Simulation summary

Formula, Space group, Method, Remark, Undoped Seebeck coefficient with scattering by density of states (300 K) [μV/K], Undoped Seebeck coefficient with scattering by density of states (600 K) [μV/K], Undoped Seebeck coefficient with scattering by density of states (900 K) [μV/K]
monoclinic SbTeSe, #12, r2SCAN + spin-orbit coupling, "The undoped crystal's own electrons and holes change the coefficient by 10 μV/K or more up to 10¹⁹ per cm³ at 300 K, up to 10²⁰ at 600 K and up to 10²⁰ at 900 K, and the second set's often at heavier doping and lower temperature too. Those values, of which some even have their sign reversed, hang on the overlap, and on giving electrons and holes the same relaxation time. r2SCAN can close a real gap. HSE06 gives these bands a gap of 0.21 eV", -64, -68, -57